Computed values

| crystal | symmetry | system | theory | distance from Ta to its farthest first-shell neighbor [Å] | average transverse strain [%] |
|---|---|---|---|---|---|
| AsBi$_3$Nb$_3$Ta | Pmm2, #25 | +2.4% strain applied along the [010] axis | r2SCAN | 2.856 | -0.975 |